Computed values

ZrMnPt2 (Pmmm)
functional: r2SCAN meta-GGA
remark: not the ground state
net moment: 0.01 μB/formula unit

AgAlGeO4 (R3c)
functional: r2SCAN meta-GGA
net moment: 0.00 μB/formula unit

In5Te (Cm)
functional: r2SCAN meta-GGA
net moment: 0.00 μB/formula unit

LaRhZn (Pnma)
functional: DFT (PBE)
net moment: 0.00 μB/formula unit

Fe2Co (Cmcm)
functional: r2SCAN meta-GGA
net moment: 7.25 μB/formula unit

Ti4GaC3Sb (R3m)
functional: r2SCAN meta-GGA
net moment: 0.00 μB/formula unit

ScNi2Al5 (Immm)
functional: DFT (PBE)
net moment: 0.00 μB/formula unit

Y3GaO6 (P-1)
functional: r²SCAN+U
net moment: 0.00 μB/formula unit

Co3W4N8 (P63/mmc)
functional: r2SCAN meta-GGA
net moment: 0.00 μB/formula unit

K4As2Se5 (P21/c)
functional: r2SCAN meta-GGA
net moment: 0.00 μB/formula unit

Gd2Ru3Ge5 (Ibam)
functional: r2SCAN meta-GGA
net moment: 0.00 μB/formula unit

spinel CuGa2O4 (Fd-3m)
functional: DFT (PBEsol)
remark: not the ground state
net moment: 0.00 μB/formula unit

CuFeS2 (P-42m)
functional: r2SCAN meta-GGA
net moment: 0.00 μB/formula unit

TiAl3N4 (P-43m)
functional: WC
net moment: 0.12 μB/formula unit

Ba2CoWO6 (Fm-3m)
functional: HSE06 hybrid DFT
net moment: 0.00 μB/formula unit

SrPb3V2O8 (Amm2)
functional: DFT (PBEsol)
remark: another spin order may be lower
net moment: 1.73 μB/formula unit

Ta3Ru2Ir5Cu10 (P4/mmm)
functional: DFT (PBE)
net moment: 0.00 μB/formula unit

LaMo2O6 (C2/m)
functional: r²SCAN+U
net moment: 0.00 μB/formula unit

TiFeBe4 (P-6m2)
functional: r2SCAN meta-GGA
net moment: 0.00 μB/formula unit

CoPd2Pt2Ni4 (Imm2)
functional: HSE06 hybrid DFT
remark: another spin order may be lower
net moment: 7.39 μB/formula unit

Zr6Cu17Al7 (Fm-3m)
functional: r2SCAN meta-GGA
net moment: 0.00 μB/formula unit

Pt3S2 (R-3m)
functional: vdW-DF-cx
net moment: 0.00 μB/formula unit

Co2NiFe3 (C2/m)
functional: DFT (PBEsol)
remark: another spin order may be lower
net moment: 11.74 μB/formula unit

Hf4Co7Ge6 (Im-3m)
functional: DFT (PBE)
net moment: 0.00 μB/formula unit

double perovskite Ba2CdTeO6
functional: r2SCAN meta-GGA
net moment: 0.00 μB/formula unit

BaSnSb2Te5 (P3m1)
functional: HSE06+D3
net moment: 0.00 μB/formula unit

Eu3FeC3 (P63/m)
functional: PBE+U
remark: another spin order may be lower
net moment: 21.0 μB/formula unit

BeSiO2(OH)2 (P21)
functional: r²SCAN+rVV10
net moment: 0.00 μB/formula unit

InTaS2 (P-6m2)
functional: r²SCAN+rVV10
net moment: 0.00 μB/formula unit

MnPtCl6 (Fm-3m)
functional: r2SCAN meta-GGA
net moment: 0.00 μB/formula unit

ScPtCu (Pnma)
functional: r2SCAN meta-GGA
net moment: 0.00 μB/formula unit

MnZrO4 (P2/c)
functional: r2SCAN meta-GGA
net moment: 0.00 μB/formula unit